DFT results

Within LDA, Ru4Mo3Ti [No. 65] is found to have a cell volume V (16 atoms) of 225.8 Å³.
Within PET-OMAD-S (machine-learned potential), In4BiN3 [P-43m] is found to have a cell volume V of 158.8 Å³, a number of formula units Z of 1 and a volume per atom of 19.85 Å³.
Within r2SCAN+rVV10, VK3Se4 [No. 62] is found to have a cell volume V of 963.2 Å³, a number of atoms in the cell of 32 and a volume per atom of 30.10 Å³.
keithconnite (Pd20Te7) was studied in r²SCAN, where its cell volume V (hexagonal axes, 81 atoms) equals 1394 Å³.
AgSbSeS [No. 160] was studied in r2SCAN+rVV10, where its cell volume V (hexagonal axes) equals 317.4 Å³, its number of formula units Z equals 3 and its volume per atom equals 26.45 Å³.
Fe2(SeO3)3 [P63/m] was studied in r2SCAN+U, where its cell volume V equals 402.6 Å³ and its number of formula units Z equals 2.
Within r²SCAN, SnSi2O6 [C2/c] is found to have a cell volume V (36 atoms) of 436.7 Å³.
Within rev-vdW-DF2, ScHfIr2 [Fm-3m] is found to have a cell volume V of 272.0 Å³, a number of formula units Z of 4 and a volume per atom of 17.00 Å³.
Within PET-OMat-S+D3(BJ) (machine-learned potential), NiPt2Zr3Ge3 [No. 156] is found to have a cell volume V of 165.7 Å³ and a number of formula units Z of 1.
Cu2PtTi [No. 119] was studied in r²SCAN, where its cell volume V equals 107.8 Å³, its number of atoms in the cell equals 8 and its volume per atom equals 13.47 Å³.
VPSe3 (vanadium phosphorus triselenide) [No. 149] was studied in r2SCAN+rVV10, where its cell volume V equals 213.1 Å³ and its number of atoms in the cell equals 10.
Within r²SCAN, LiTaNb2O8 [P-1] is found to have a cell volume V (Z = 4) of 549.9 Å³ and a volume per atom of 11.46 Å³.